* Y2Ni2In in Immm, orthorhombic: MACE-MPA-0 (machine-learned potential) cell volume V 202.2 Å³, number of formula units Z 2
* Hg3Al2Sn6I16Cl8 in P-1: HSE06+D3 cell volume V (35 atoms) 1260 Å³